| compound | symmetry | method | volume of the unit cell [Å³] | number of formula units Z |
|---|---|---|---|---|
| LiBaSmS3 | Pnma, #62 | r2SCAN | 591.1 | 4 |